## Sr-Mg-Ag compound SrMg₂Ag₃ (Cmcm)
r2SCAN results
unit cell volume: 576.5 Å³
number of atoms in the cell: 24